Computed values

At the r2SCAN meta-GGA level, Mg3Ru2 [P4132] shows a formation energy of -0.1 eV per atom.
According to HSE06 hybrid DFT, YZnSn2 [P4/nmm] (+1% biaxial strain in the (001) plane) has a volume of 23 Å³ per atom.
According to r2SCAN meta-GGA, SrZn6Ga2 [P4/mmm] has a wavelength (dip in reflectance) of 690 nm and a reflectance (dip in reflectance) of 60 %.
According to PET-OMat-S (machine-learned potential), TiV3C2N2 [P-6m2] has a volume of 9 Å³ per atom.
According to r2SCAN meta-GGA, Mg7SiN6 [Ibam] has an electrons per atom (filled shells, Si 3p) of 1.1, a band centre from the valence band top (filled shells, Si 3p) of -4.44 eV, an electrons per atom (filled shells, N 2p) of 4.9 and a band centre from the valence band top (filled shells, N 2p) of -2.19 eV.
According to r2SCAN+rVV10 with HSE06 band edges, the TiO2(112) (I41/amd)/tetragonal Sr3Ti2O7(001) heterojunction has a valence offset (film less substrate) of -2.16 eV and a conduction offset (film less substrate) of -2.02 eV.
At the PET-OMAD-S (machine-learned potential) level, BaAg2SiSe4 [I-42m] (+1.5% biaxial strain in the (001) plane) shows a lowest optical phonon at the zone centre (negative if imaginary) of -38.19 cm⁻¹.
According to DFT (PBEsol), MnTe5 [Cmmm] (remark: not the ground state; doubtful) has a magnetocrystalline anisotropy (positive for an easy axis) of 0.069 meV/atom.
At the r2SCAN meta-GGA level, the (11-21) surface of La2Cd6Sn3 [P-62m] shows a surface energy of 0.7 J/m².
According to r2SCAN meta-GGA, Ca2Ir3GaGe4 [P-4m2] has an electrons per atom (filled shells, Ge 4s) of 1.4, a band centre from the Fermi level (filled shells, Ge 4s) of -9.40 eV, an electrons per atom (filled shells, Ge 4p) of 2.9 and a band centre from the Fermi level (filled shells, Ge 4p) of -3.96 eV.
At the r2SCAN+U level, SrCrP2O7 [P21/c] (remark: Some of its fitted couplings may be false, so none of these values can be relied on) shows a mean spins with what they induce (Cr) of 4 μB.
At the r2SCAN+rVV10 level, amorphous C76H24 (2.646 g/cc) (remark: a learned potential made the glass; the glass is under strong stress; this method failed its lab check; its conductivities tend to be low) shows a Allen-Feldman thermal conductivity (100 K) of 0.431 W/(m K), a Allen-Feldman thermal conductivity (150 K) of 0.813 W/(m K), a Allen-Feldman thermal conductivity (200 K) of 1.20 W/(m K), a Allen-Feldman thermal conductivity (250 K) of 1.55 W/(m K), a Allen-Feldman thermal conductivity (400 K) of 2.32 W/(m K) and a Allen-Feldman thermal conductivity (500 K) of 2.64 W/(m K).
According to r2SCAN+rVV10, magnesium sulphide [P63/m] has a field gradient Vzz (Mg) of 1.03 ×10²¹ V/m², a field gradient's asymmetry (Mg) of 0.56, a quadrupole coupling size (Mg) of 4.95 MHz, a highest NQR line (Mg) of 1.41 MHz, a field gradient Vzz (S) of -1.24 ×10²¹ V/m² and a field gradient's asymmetry (S) of 0.45.
At the HSE06 hybrid DFT level, dicalcium stannide [P63/mmc] shows a calculated band gap of 0.0 eV. When Ca2Sn (Pnma) is measured, the band gap is 0.9 eV (298 K).
At the r2SCAN meta-GGA level, Sc4BBi2 [I4/mmm] shows a permittivity at 633 nm (ε1) of 5.5 and a permittivity at 633 nm (ε2) of 13.
According to r2SCAN meta-GGA, Mn2CoB2 [P4/mbm] has a shear modulus of 160 GPa and a Young's modulus of 386 GPa.